Computed values

Within r2SCAN+U, Fe9Ti7O24 (P1) is found to have a calculated bandgap energy of 1.0 eV.